DFT results

FeZn7 (Fm-3m) was studied in r²SCAN, where its volume of the unit cell (Z = 4) equals 436.2 Å³ and its volume per atom equals 13.63 Å³.
Within PET-OMat-S (machine-learned potential), Sn3N4 (I-43d) is found to have a volume of the unit cell (28 atoms) of 427.3 Å³.